We ran WC on TaAl5 (space group Amm2) and found that its unit cell volume is 194.0 Å³ and its number of formula units Z is 2.
We ran r2SCAN on NaCu2TiO4 (space group I-42m) and found that its unit cell volume is 182.6 Å³ and its number of formula units Z is 2.